First-principles data

crystal; symmetry; system; method; remark; result
V2O3; Ibca; (111) surface; r²SCAN+U; with the H2O split; "E_ad of H2O on a metal(loid) cation -1.20 eV; relative energy of adsorption ΔE_ad(CO) − ΔE_ad(H2O) at a surface metal or metalloid ion 0.47 eV"
rhombohedral Ac6NpO12; R-3; (0001) surface; r2SCAN; with the H2O split; "E_ad of H2O on a metal(loid) cation -1.07 eV; relative energy of adsorption ΔE_ad(H2O) − ΔE_ad(NH3) at a surface metal or metalloid ion -0.45 eV"
HP-(VO)2P2O7; -; (110) surface, on: cation; r2SCAN; -; "E_ad of H2O on a metal(loid) cation -1.08 eV; E_ad of NH3 on a metal(loid) cation -1.44 eV; relative energy of adsorption ΔE_ad(H2O) − ΔE_ad(NH3) at a surface metal or metalloid ion 0.36 eV"